InCu$_2$Er$_2$ (#127)
functional: DFT (r2SCAN)
number of 5d electrons per erbium atom in filled states: 2.2
centre of gravity of the occupied Er 5d states with respect to the Fermi energy: -2.21 eV
number of 3d electrons per copper atom in filled states: 9.7
centre of gravity of the occupied Cu 3d states with respect to the Fermi energy: -3.43 eV
number of 5s electrons per indium atom in filled states: 1.2
centre of gravity of the occupied In 5s states with respect to the Fermi energy: -5.84 eV

Al$_4$In$_3$AuBa$_2$ (#115)
functional: DFT (r2SCAN)
number of 5p electrons per barium atom in filled states: 5.9
centre of gravity of the occupied Ba 5p states with respect to the Fermi energy: -13.66 eV
number of 5d electrons per gold atom in filled states: 9.7
centre of gravity of the occupied Au 5d states with respect to the Fermi energy: -4.75 eV
number of 5s electrons per indium atom in filled states: 1.1
centre of gravity of the occupied In 5s states with respect to the Fermi energy: -6.02 eV